Calculated properties

[r2SCAN meta-GGA] SnGaAu4Sb2 (space group I4/mmm): unit cell volume (16 atoms) = 356.7 Å³
[r2SCAN meta-GGA] Ir8Co8Hf6Si7 (space group Fm-3m): volume of the conventional unit cell = 1593 Å³, number of atoms in the cell = 116
[optB88-vdW] PtCuAg (space group P3m1): conventional cell volume = 45.60 Å³, number of atoms in the cell = 3
[DFT (PBEsol)] Ga3In2AsSb4 (space group Cm): unit cell volume = 592.0 Å³, number of atoms in the cell = 20
[r²SCAN+rVV10] Ta3As2Se (space group P-62m): conventional cell volume = 103.6 Å³, number of atoms in the cell = 6
[r2SCAN meta-GGA] AgPdBa2 (space group P2_1/m): volume of the unit cell (Z = 2) = 268.2 Å³, volume per atom = 33.52 Å³
[LAK] ordered Hf0.5Zr0.5N (space group P4/mmm): unit cell volume (4 atoms) = 48.24 Å³
[r²SCAN+rVV10] CuBTe2 (space group Pna2_1): unit-cell volume (16 atoms) = 342.9 Å³, volume per atom = 21.43 Å³
[SevenNet-l3i5 (machine-learned potential)] CaPd2As2 (space group I4/mmm): cell volume (10 atoms) = 194.9 Å³
[HSE06 hybrid DFT] CuLi2P (space group Cmcm): volume of the unit cell (Z = 4) = 235.4 Å³
[BEEF-vdW] AlZnAu4Zr2 (space group P-3m1): volume of the unit cell (8 atoms) = 153.0 Å³, volume per atom = 19.12 Å³
[r2SCAN meta-GGA] OsPt4 (space group I4/m): conventional cell volume = 149.6 Å³, number of atoms in the cell = 10, volume per atom = 14.96 Å³